DFT-r2SCAN run on TiNb14Mo (Cmmm) finished: d ln M/d ln V = 8.56
DFT-r2SCAN run on YPd3Cu8 (P3m1) finished: intraband plasma frequency = 3.92 eV, r.m.s. Fermi speed = 4.55 ×10⁵ m/s, ρ·λ = 15.4 ×10⁻¹⁶ Ω m², minimum plasma frequency = 3.35 eV, maximum plasma frequency = 4.17 eV, ρλ along the most favorable axis = 13.7 ×10⁻¹⁶ Ω m²
r2SCAN+rVV10 run on PtIn2Bi2Se2 (C2/m) finished: real part ε1 of the complex permittivity for 633 nm light = 9.4, ε2 at 633 nm = 18
DFT-r2SCAN run on HfZrSi (P-62m) finished: volume per atom = 19.3 Å3/atom
DFT-r2SCAN run on FeIr5 (Cmmm), uniaxial strain ∥ [100]: +1.2% finished: unit-cell edge length a = 3.881 Å, lattice constant b = 11.41 Å, lattice parameter c = 3.797 Å, ρ = 20.08 g/cc, avg. NN distance rNN = 2.678 Å, shortest Fe–neighbor distance in the first coordination shell = 2.661 Å
r2SCAN+rVV10 run on C10H8O8Zn (C2/c) finished: electron DOS mass mde = 7.7 mₑ, conduction-band effective DOS at room temperature = 5.4e+20 cm⁻³, spacing of the two lowest CBs = 0.00 eV, hole mass = 2.1 mₑ, mh* (DOS) = 2.7 mₑ, hole effective density of states (Nv) at room temperature = 1.1e+20 cm⁻³
r2SCAN+rVV10 run on Na2Tl3AgCl6 (C2/m) finished: distance to the convex hull = 40 meV atom⁻¹, E_coh per atom = 3.10 eV per atom, ρ = 5.21 g/cc, spin-orbit-corrected formation energy per atom = -1.356 eV per atom
DFT-r2SCAN run on LaZn13 (Fm-3c) finished: elastic constant C11 = 166 GPa, elastic constant C12 = 57.4 GPa, elastic constant C44 = 46.2 GPa